First-principles data

Formula & Space group & Method & Result \\
\hline
Cs₄Bi₂CuCl₁₂ & #12 & r²SCAN+U+rVV10 & mean field temperature 66 K; Curie Weiss temperature -65 K; magnon bandwidth 35 meV; fastest magnon speed 38 km/s \\
MoIr2Al8 & Immm & DFT-r2SCAN & mean field temperature 225 K; Curie Weiss temperature 225 K \\
CrVO4 & C2/m & r²SCAN+U & mean field temperature 102 K; Curie Weiss temperature 101 K \\
Y₅Ge₃ & #140 & DFT-r2SCAN & mean field temperature 47 K; Curie Weiss temperature 39 K \\
SrCuV₂O₇ & #62 & r²SCAN+U & mean field temperature 3.6 K; Curie Weiss temperature 3.6 K; magnon bandwidth 3.4 meV; spin wave stiffness 2.9 meV Å²; exchange stiffness 0.01 pJ/m \\
FeAlF₆ & #148 & r²SCAN+U & mean field temperature 5.8 K; Curie Weiss temperature -12 K \\
C₁₄H₁₀CoN₈O₂ & #12 & r²SCAN+rVV10 & mean field temperature 8.9 K; Curie Weiss temperature -8.9 K; magnon bandwidth 1.5 meV; fastest magnon speed 1.7 km/s \\
V₆FeGa & #200 & DFT-r2SCAN & mean field temperature 316 K; Curie Weiss temperature -723 K; magnon bandwidth 195 meV \\